Within PBEsol, ZrNbCN (Pmma) is found to have a compression modulus of 285 GPa.

ZrIrPdZn (I-4m2) was studied in r²SCAN, where its compression modulus equals 188 GPa.

Within r²SCAN+rVV10, Cu2SnTe3 (Imm2) is found to have a compression modulus of 54 GPa.

KBa$_{4}$Sb$_{3}$O (I4/mcm) was studied in r²SCAN+rVV10, where its compression modulus equals 29 GPa.